DFT results

formula & space group & method & result \\
\hline
ScHf3Ti5 & P-62m & r2SCAN & volume of the conventional unit cell 176.7 Å³; number of formula units Z 1 \\
YCuNiP$_{2}$ & I$\bar{4}$m2 & HSE12s+SOC & cell volume V (10 atoms) 144.4 Å³ \\
PdPtCuGa & P4/nmm & r2SCAN & cell volume (Z = 2) 110.4 Å³; volume per atom 13.80 Å³ \\
TiSi$_{2}$O$_{6}$ & C222 & MACE-MPA-0 (machine-learned potential) & conventional cell volume 286.7 Å³; number of atoms in the cell 18; volume per atom 15.93 Å³ \\
Sr$_{4}$Ru$_{2}$CoNiSi$_{4}$ & P1 & r2SCAN & unit-cell volume (Z = 2) 579.9 Å³ \\
Y$_{2}$Ag$_{5}$Si$_{2}$ & P4/mmm & rev-vdW-DF2 & volume of the conventional unit cell (9 atoms) 173.2 Å³; volume per atom 19.24 Å³ \\
A15 Nb$_{3}$Os & - & r2SCAN & cell volume 136.3 Å³; number of formula units Z 2; volume per atom 17.04 Å³ \\
Ce$_{2}$RhSi$_{3}$ & P6/mmm & r2SCAN & conventional cell volume 246.0 Å³; number of formula units Z 2; volume per atom 20.50 Å³ \\